Simulation summary

1. Nd2Ni2In (P4/mbm): r2SCAN+rVV10 unit cell volume (10 atoms) 211.6 Å³
2. Ca6PdAu5 (Cmmm, no. 65): DFT (PBEsol) unit-cell volume 538.3 Å³, number of formula units Z 2
3. MgNi2As (Cmcm, no. 63): PET-OMat-S (machine-learned potential) unit cell volume 225.9 Å³, number of formula units Z 4, volume per atom 14.12 Å³
4. GeSnC (F222): DFT (PBEsol) unit cell volume (24 atoms) 438.8 Å³, volume per atom 18.28 Å³
5. Fr3CsPt2H4 (Amm2, no. 38): PET-MAD-S 1.6 (machine-learned potential) (remark: doubtful: it relaxed to a cell whose proportions differ from the given one's by over 8%) volume of the unit cell (Z = 2) 576.5 Å³
6. In2TeSe (R3m): PET-OMat-S+D3(BJ) (machine-learned potential) unit cell volume (hexagonal axes) 387.7 Å³, number of formula units Z 3, volume per atom 32.31 Å³
7. CuSc2ZrO (P4/mmm, no. 123): MACE-MPA-0 (machine-learned potential) volume of the conventional unit cell (5 atoms) 83.42 Å³
8. Ca2P2Se6 (P21/c, no. 14): hybrid DFT (HSE06) unit-cell volume (Z = 2) 508.6 Å³, volume per atom 25.43 Å³
9. Zr2CO (Fd-3m): DFT (r2SCAN) unit cell volume (Z = 16) 809.0 Å³, volume per atom 12.64 Å³
10. GaAl3AsSb3 (P3m1, no. 156): MACE-MPA-0 (machine-learned potential) unit cell volume 227.7 Å³, number of formula units Z 1
11. Rb2Zn5As4 (Cmcm, no. 63): DFT (r2SCAN) unit-cell volume (Z = 4) 972.0 Å³
12. Co5Si (Pmmn, no. 59): DFT (r2SCAN) unit-cell volume 130.0 Å³, number of formula units Z 2, volume per atom 10.83 Å³